Computed values

## SrTaF6 (space group R-3m)
r²SCAN shifted to the HSE06 gap results
calculated onset above band gap: 0.08 eV
onset of direct absorption at 10 per μm: 8.89 eV
direct absorption at 589 nm: 0.00 per μm
efficiency of an ideal solar cell 0.5 μm thick by direct absorption: 4.5 %

## GdWO4I (space group C2/m)
r²SCAN shifted to the HSE06 gap results
calculated onset above band gap: 0.60 eV
onset of direct absorption at 10 per μm: 4.23 eV
direct absorption at 589 nm: 0.00 per μm
efficiency of an ideal solar cell 0.5 μm thick by direct absorption: 8.1 %

## Li2NbO2N (space group C2/c)
r²SCAN shifted to the HSE06 gap results
calculated onset above band gap: 0.04 eV
onset of direct absorption at 10 per μm: 2.67 eV
direct absorption at 589 nm: 0.00 per μm
efficiency of an ideal solar cell 0.5 μm thick by direct absorption: 17.4 %

## SrFe(TeO3)2 (space group C2/c)
r²SCAN+U shifted to the HSE06 gap results
calculated onset above band gap: 0.07 eV
onset of direct absorption at 10 per μm: 4.58 eV
direct absorption at 589 nm: 0.00 per μm
efficiency of an ideal solar cell 0.5 μm thick by direct absorption: 4.1 %